DFT results

BaMg2Au2Sn2 (R-3m) by DFT (r2SCAN) => average Bader volume of Ba 30.0 Å^3, average Bader volume of Mg 6.7 Å^3, average Bader volume of Au 32.2 Å^3, average Bader volume of Sn 33.9 Å^3
SrAgAlF6 (P-31c), electrons by r2SCAN + spin-orbit coupling => maximum PF/τ at 300 K 3.1 ×10¹⁰ W/(m K² s), maximum PF/τ at 900 K 17 ×10¹⁰ W/(m K² s)
AuPd6Cr2 (Fmmm) by DFT (r2SCAN) => shortest Cr–Pd bond length 2.69 Å, shortest Pd–Au bond length 2.74 Å, first-neighbor distance r(Pd–Pd) 2.75 Å
Ga2TeS4 (I4/m), electrons by r2SCAN + spin-orbit coupling => Seebeck coefficient (1e+18 cm⁻³ doping, 600 K) -688 uV/K, Seebeck coefficient (1e+19 cm⁻³ doping, 600 K) -490 uV/K, Seebeck coefficient (1e+20 cm⁻³ doping, 600 K) -296 uV/K, Seebeck coefficient (1e+21 cm⁻³ doping, 600 K) -122 uV/K
CdI2-type CaI2 (P-3m1), sheet, 4 layers by DFT (LDA) => electron effective mass 0.60 m₀
V2U2Cs4O13 (Pmmn) by r2SCAN shifted to the HSE06 gap => refractive index in the long-wavelength limit 1.86, optical dielectric constant 3.45, real refractive index (589 nm) 1.90, long-wavelength birefringence 0.050, birefringence at 589 nm 0.062, Abbe number 27
RbLi2F3 (I4/mmm) by DFT (r2SCAN) => EFG tensor eigenvalue Vzz for Rb 7.17 ×10²¹ V/m², Rb quadrupolar asymmetry parameter ηQ 0.00, magnitude of e²qQ/h at the Rb site 23.1 MHz, maximum rubidium nuclear quadrupole resonance (NQR) frequency 11.6 MHz, EFG tensor eigenvalue Vzz for Li 0.07 ×10²¹ V/m², Li quadrupolar asymmetry parameter ηQ 0.00
ZrP2S6(201) surface (P42/m), top layer S, then S by DFT (r2SCAN) => surface formation energy 0.3 J/m^2
Co5Ti4Y (P4/mmm) by DFT (r2SCAN) => interband ε2 at 3 eV 24, interband ε2 at 5 eV 9.1
Nd2TiO5 (Pnma), at 300 K by DFT (r2SCAN) => κph 5.6 W/m·K, lattice thermal conductivity κl in the absence of isotopic disorder 5.7 W/m·K, lattice thermal conductivity including grain-boundary scattering (100 nm grains) 3.4 W/m·K, phonon thermal diffusivity Dph 2.6 mm²/s, volumetric heat capacity at constant volume 2.20 MJ/(m³ K), mode-heat-capacity-weighted average anharmonic linewidth as a percentage of frequency 2.4
CrCl2F (Immm) by hybrid DFT (HSE06) => calculated bandgap energy 3.9 eV
perovskite-type Rh3EuB by DFT (r2SCAN) => mean atoms-in-molecules (AIM) charge on Eu 1.40 e, mean atoms-in-molecules (AIM) charge on Rh -0.43 e, mean atoms-in-molecules (AIM) charge on B -0.10 e
carbon(0001) (P63/mmc)/Y3Ge5(010) (Fdd2) stack by r2SCAN+rVV10 => work of separation (WoS) 0.43 J/m^2, d_min (film–substrate) 2.89 Å, Φ(film) − Φ(substrate) 0.71 eV
Al3PtMoTi (Amm2) by DFT-PBEsol => lowest optical-branch frequency at the BZ center (negative for an imaginary mode) 122.3 cm⁻¹
Sr2SiO4 (Fddd), hole transport by HSE06 + spin-orbit coupling => maximum PF/τ at 300 K 17 ×10¹⁰ W/(m K² s), maximum PF/τ at 600 K 22 ×10¹⁰ W/(m K² s), maximum PF/τ at 900 K 24 ×10¹⁰ W/(m K² s)
BiMnO5P (P21/c) by r2SCAN+U => convex hull distance ΔE_hull 0.0 meV atom⁻¹, volumetric mass density 5.77 g cm⁻³, E_form (SOC) -2.120 eV/atom
MgZrPtZn (F-43m) by DFT (r2SCAN) => elastic tensor component C11 162 GPa, elastic tensor component C12 111 GPa, elastic tensor component C44 67.5 GPa
In3Y12La (P4/mmm) by DFT (r2SCAN) => EFG tensor eigenvalue Vzz for La 5.30 ×10²¹ V/m², La quadrupolar asymmetry parameter ηQ 0.00, magnitude of e²qQ/h at the La site 26.4 MHz, maximum lanthanum nuclear quadrupole resonance (NQR) frequency 5.65 MHz
TiPtSi (Pnma) by hybrid DFT (HSE06) => calculated bandgap energy 0.0 eV
Y4P3Te (P63/mmc) by DFT (r2SCAN) => shortest Y–P bond length 2.76 Å, shortest Y–Te bond length 3.15 Å
15R-ZnS (R3m), Fe on Zn's site, site 3a at 0 0 0.27 by r2SCAN with HSE06 band edges => number of unpaired electrons (q = +1) 5, number of unpaired electrons (q = 0) 4, number of unpaired electrons (q = -1) 3
BiGd3O7 (P-1) by DFT (r2SCAN) => highest spin moment in any atom-centred sphere 6.87 μ_B
AuSbTe (C2/c), at 300 K by r2SCAN+rVV10 => median speed of the phonons responsible for heat conduction along the hardest heat-flow direction 0.83 km/s, median relaxation time of heat-carrying phonons along the lowest-κ direction 22 ps
Mg4Rb3CsP4 (I4mm) by hybrid DFT (HSE06) => reciprocal of the direction-averaged inverse hole effective mass 0.728 m₀, mixing energy relative to CsMgP and RbMgP in the P4/nmm structure 3.230 meV atom⁻¹
LaAgOS (Pcca) by DFT (r2SCAN) => formation energy from the elements -2.2 eV/atom
AuSb2P (Pmm2) by DFT (r2SCAN) => hyperbolic window width 0.00 eV, mean imaginary part of the interband dielectric function from 800 to 2500 nm 49
Al2GaIr2NiTi3 (Amm2) by DFT (r2SCAN) => DOS at EF 0.17 per eV per atom
Ga2Fe2S5 (P-3m1), 2D sheet, 2 monolayers by r2SCAN+rVV10 (remark: not the ground state) => energy of cleavage 0.3 J/m^2
In4AuAg (P-3m1), 2:2 superlattice by DFT (r2SCAN) => density of electronic states g(E) within roughly 0.4 eV on either side of the Fermi level 0.342 states/eV per atom
LiK2AsO4 (C2/m) by hybrid DFT (HSE06) => calculated bandgap energy 5.9 eV
SnIr2Mg2 (Immm) by DFT (r2SCAN) (remark: metallic, and in good metals electrons carry most of the heat) => K/G 2.36, longitudinal wave velocity 4.30 km/s, transverse sound velocity 2.24 km/s, Debye-averaged speed of sound 2.50 km/s, T_Debye 284 K, κ_min 0.71 W/m·K
Zr2Hf3N4 (C2/m) by DFT (r2SCAN) => elastic tensor component C11 409 GPa, elastic tensor component C12 140 GPa, elastic tensor component C13 148 GPa, elastic tensor component C22 422 GPa, elastic tensor component C23 134 GPa, elastic tensor component C33 376 GPa